* a-Si0.53B0.3Al0.17O1.765: r2SCAN with HSE06's shift (remark: a learned potential made the glass) calculated Tauc bandgap E_g 7.323 eV, refractive index at 633 nm 1.477
* PtRu2La4 (Cc): r2SCAN meta-GGA average volume per atom 26 A^3/atom
* ZrW2 on 6H-SiC(000-1): r2SCAN with HSE06 band edges (remark: this method failed its lab check) electron injection barrier 2.15 eV, hole injection barrier 0.76 eV
* Cu3Si (Cmmm): r2SCAN meta-GGA phonon energy ħω below which 50% of the resistivity ρ(77 K) arises 13 meV
* CuAs2 (P2_1/c): HSE06 hybrid DFT calculated minimum direct band gap 1.25 eV, calculated SOC-corrected band gap 1.13 eV, density 6.01 g/cm3, ΔE vs. competing phases -19 meV atom⁻¹ [observed: density = 5.97 g/cm³ (paxite, calculated from X-ray cell)]
* Ca4SeS3 (Pm-3m): HSE06 hybrid DFT E_form -2.3 eV per atom
* Fe2NiPd6 (Fmmm): r2SCAN meta-GGA PDOS(E_F) of iron 3d orbitals per eV per atom of Fe 0.38, PDOS(E_F) of nickel 3d orbitals per eV per atom of Ni 0.85, PDOS(E_F) of palladium 4d orbitals per eV per atom of Pd 0.32
* PtScMg (I4mm): HSE06 hybrid DFT average volume per atom 19 A^3/atom
* AsTeSe2 (P1): HSE06 hybrid DFT calculated minimum direct band gap 1.15 eV
* ZnAu4Sr2Si3 (P-4m2): r2SCAN meta-GGA width of the hyperbolic frequency range 0.00 eV, average interband ε₂ between 800 and 2500 nm 24
* CoBa2Si2O7 (P-42_1m): r2SCAN+U net magnetic moment μ 0.0 μ_B/atom
* TlRu2P4O14 (P-1): r2SCAN meta-GGA effective mass of holes in a direction inclined at 3° to [11−1] 1.7 m₀, effective mass of holes in a direction inclined at 19° to [1−1−1] 12 m₀, effective mass of holes in a direction inclined at 28° to [111] 28 m₀